Calculated properties

Calculations on tetragonal ordered W0.75Mo0.25 in P4/mmm with DFT (r2SCAN) yield a unit cell volume (4 atoms) of 63.63 Å³. Calculations on hexagonal Al3NiMg2 in P63/mmc with DFT-PBEsol yield a unit cell volume of 193.6 Å³, a number of atoms in the cell of 12 and a volume per atom of 16.13 Å³. With DFT-PBEsol, we obtain for monoclinic H2CdF4 in C2/m a unit-cell volume (14 atoms) of 148.4 Å³. With hybrid DFT (HSE06), we obtain for orthorhombic CdBa2O3 in Immm a conventional cell volume (12 atoms) of 218.3 Å³ and a volume per atom of 18.19 Å³. Calculations on tetragonal TiHf2N3 in I4/mmm with DFT-PBE yield a volume of the conventional unit cell of 133.4 Å³ and a number of formula units Z of 2. With SevenNet-l3i5 (machine-learned potential), we obtain for tetragonal Ag2BaSi2 in I4/mmm a volume of the unit cell (Z = 2) of 222.3 Å³ and a volume per atom of 22.23 Å³. Calculations on tetragonal WTiNa2O6 in P4/mmm with PET-MAD-S 1.6 (machine-learned potential) yield a conventional cell volume of 115.1 Å³ and a number of formula units Z of 1. Calculations on FePt2Ni in P4/mmm with OFR2 yield a unit cell volume of 53.08 Å³ and a number of formula units Z of 1. With r2SCAN+rVV10, we obtain for InB3N2Sb2 in Pmm2 a unit cell volume (Z = 1) of 135.1 Å³. Calculations on tetragonal GaSb2O6 in P42/mnm with DFT (r2SCAN) yield a unit cell volume of 210.6 Å³ and a number of formula units Z of 2. Calculations on orthorhombic GaInNb4Hf4 in Cmmm with hybrid DFT (HSE06) yield a unit cell volume of 393.3 Å³ and a number of formula units Z of 2. Calculations on cubic RhCu3 in Pm-3m with DFT-PBEsol yield a cell volume V (4 atoms) of 48.00 Å³. Calculations on 4H-gallium monoselenide with PET-OMAD-S+D3(BJ) (machine-learned potential) yield a cell volume of 366.1 Å³, a number of atoms in the cell of 16 and a volume per atom of 22.88 Å³. Calculations on Li2Te in Pnma with DFT (r2SCAN) yield a cell volume V (12 atoms) of 258.2 Å³. With PET-MAD-S 1.6+D3(BJ) (machine-learned potential), we obtain for triclinic ordered Hf0.5Ti0.5Br2.5Cl1.5 in P1 a cell volume of 292.2 Å³, a number of atoms in the cell of 10 and a volume per atom of 29.22 Å³. Calculations on tetragonal ordered Ta0.5Nb0.5Co3 in P4/mmm with r2SCAN+rVV10 yield a conventional cell volume (8 atoms) of 93.30 Å³. Calculations on orthorhombic Zr2SnHfO6S2 in Fmm2 with SevenNet-0 (machine-learned potential) (remark: doubtful: it relaxed to a cell whose proportions differ from the given one's by over 8%) yield a cell volume V of 755.8 Å³ and a number of atoms in the cell of 48. Calculations on NaSr2Pb2B3N6 in Fmmm with SevenNet-l3i5 (machine-learned potential) yield a cell volume V of 874.4 Å³, a number of formula units Z of 4 and a volume per atom of 15.61 Å³. Calculations on D022 titanium trialuminide with optB86b-vdW yield a unit cell volume (Z = 2) of 126.2 Å³ and a volume per atom of 15.77 Å³. Calculations on orthorhombic Sn2PtPd2 in Cmc21 with DFT (r2SCAN) yield a unit cell volume of 358.4 Å³ and a number of formula units Z of 4. With DFT (r2SCAN), we obtain for rhombohedral Co3MnGe in R3m a unit-cell volume (hexagonal axes) of 176.7 Å³ and a number of atoms in the cell of 15. Calculations on CuAu-ordered AlInAs2 with HSEsol yield a conventional cell volume of 99.60 Å³, a number of formula units Z of 1 and a volume per atom of 24.90 Å³. Calculations on NaSbF6 in P312 with DFT (r2SCAN) yield a unit-cell volume (8 atoms) of 116.6 Å³. With rVV10, we obtain for monoclinic ordered Sn0.75Ge0.25SSe in Pm a unit cell volume of 294.4 Å³ and a number of atoms in the cell of 12.